Calculated properties

Within PBEsol+DMFT, D019 Ti3In is found to have a linear specific heat coefficient γ of 12.044 mJ/(mol K²).

LaEu2Pt3Pb3 (Amm2) was studied in DFT-r2SCAN, where its E_above_hull equals 0.0 meV atom⁻¹, its cohesive energy of the solid equals 4.65 eV/atom, its density of states at the Fermi level equals 0.93 per eV per atom, its band value of the electronic specific heat coefficient equals 19.80 mJ/(mol K²), its theoretical density equals 12.4 g/cm3 and its heat of formation with spin-orbit effects included equals -0.881 eV/atom.

MgLaNi2Sb2 (P-3m1) was studied in PBEsol+DMFT, where its linear specific heat coefficient γ equals 8.646 mJ/(mol K²).

Within PBEsol+DMFT, V (Pm-3n) is found to have a linear specific heat coefficient γ of 2.913 mJ/(mol K²). When V (bcc, Im-3m) is measured, the Sommerfeld coefficient is 9.9 mJ/(mol K²).

Within DFT-r2SCAN, Zr3RhAl3Si2 (P-62m) is found to have an E_above_hull of 73 meV atom⁻¹, a cohesive energy of the solid of 5.57 eV/atom, a density of states at the Fermi level of 0.58 per eV per atom, a band value of the electronic specific heat coefficient of 12.24 mJ/(mol K²) and a theoretical density of 5.64 g/cm3.

Within PBEsol+DMFT, TaTiMoPd (P4mm) is found to have a linear specific heat coefficient γ of 7.720 mJ/(mol K²).

Mo5B2P (I4/mcm) was studied in PBEsol+DMFT, where its linear specific heat coefficient γ equals 13.712 mJ/(mol K²).

Rb2WS4 (Pnma) was studied in r2SCAN+rVV10, where its phonon contribution to the entropy (T = 50 K) equals 56.0 J/(mol K), its phonon contribution to the entropy (T = 100 K) equals 123.9 J/(mol K), its phonon contribution to the entropy (T = 200 K) equals 216.3 J/(mol K), its phonon contribution to the entropy (T = 298 K) equals 277.2 J/(mol K), its phonon contribution to the entropy (T = 600 K) equals 393.4 J/(mol K) and its phonon contribution to the entropy (T = 1000 K) equals 480.9 J/(mol K).